Simulation summary

BaZn(CO3)F2 (P63/m), (10-10) surface, ending in half a plane of Ba over O, from the bulk band edges by DFT-HSE06 => surface ionisation energy 7.2 eV
Cu2CdGeTe2Se2 (C2, #5), (11-1) surface, outermost layer CdTeSe, subsurface Ge, from the bulk band edges by r²SCAN+rVV10 => surface ionisation energy 5.3 eV
BiAl2Se4 (P4/nnc, #126), (100) surface by r²SCAN+rVV10 => surface ionisation energy 6.2 eV
LaSb3O9 (Cmcm, #63), (001) surface, outermost layer a half layer of LaO, subsurface O, from the bulk band edges by DFT-HSE06 => surface ionisation energy 6.2 eV
KNaFeSi4O10 (P-1, #2), (01-1) surface, outermost layer O, subsurface Fe, from the bulk band edges by r²SCAN+U => surface ionisation energy 4.2 eV
Cu2HgIn2S5 (Cm, #8), (010) surface, 5.9 Å thick film by DFT-HSE06 => surface ionisation energy 5.2 eV
NiCr2S4 (C2/m, #12), (20-1) surface, outermost layer S, subsurface Cr, from the bulk band edges by DFT-HSE06 => surface ionisation energy 6.3 eV
LiNO3·3H2O (Cmcm, #63), (112) surface, outermost layer O (out of NO3H), subsurface H, NO2H (out of NO3H) and H, from the bulk band edges by DFT-HSE06 => surface ionisation energy 8.1 eV